Simulation summary

* LaFeRhP2 in I-4m2: r²SCAN La-site V_zz -2.37 ×10²¹ V/m², η_Q(La) 0.11, abs(C_Q) for La 11.8 MHz, highest NQR transition frequency for La 2.53 MHz, Fe-site V_zz 4.21 ×10²¹ V/m², η_Q(Fe) 0.10
* CuP₄N₇ in Pmn2₁, positive charge carriers (holes): HSE06 + SOC Seebeck coefficient S at T = 900 K and doping concentration 1e+18 cm⁻³ 790 μV/K, Seebeck coefficient S at T = 900 K and doping concentration 1e+19 cm⁻³ 591 μV/K, Seebeck coefficient S at T = 900 K and doping concentration 1e+20 cm⁻³ 393 μV/K, Seebeck coefficient S at T = 900 K and doping concentration 1e+21 cm⁻³ 191 μV/K
* Ca₂AuPd in Fm-3m: PET-OMat-S (machine-learned potential) lowest q = 0 optical phonon frequency ν_opt (minus sign if imaginary) 48.44 cm⁻¹
* V3C2N in C2/m: HSE06 computed VBM–CBM gap 0.0 eV
* As₃F in P-3, (0001) slab: r2SCAN+rVV10 surface energy γ 0.1 J m⁻²
* Sm2Nb2O7 in Fd-3m: r²SCAN formation energy -3.3 eV atom⁻¹
* In₂P₃N₇ in P-42₁m: r²SCAN density 5.37 g/cm3, E_hull (compound itself excluded from the hull) 25 meV per atom, cohesive energy (E_coh) 4.45 eV atom⁻¹
* R-3m Ge₄As₂Te₇ (0001) with a R-3m YOF (0001) overlayer: r2SCAN+rVV10 work of separation W_sep 0.24 J m⁻², minimum interfacial distance 3.17 Å, interfacial dipole shift 0.07 eV
* SrGeS₂ in R-3m: GGA-PBEsol cell volume per atom 23 Å³ per atom
* NbNiGe in Pnma: r²SCAN imaginary dielectric function ε_2 (interband only) at 3 eV 15, imaginary dielectric function ε_2 (interband only) at 5 eV 11
* Ni₂IrGa in P4/mmm: r2SCAN + SOC m_orb(Ir) for M ∥ c 0.050 μB
* GdRhGa in P-62m: GGA-PBEsol density of states within about 0.2 eV of the Fermi energy 0.663 states/eV per atom, spin polarization P close to the Fermi level -6.31 %, maximum local spin moment 6.802 μB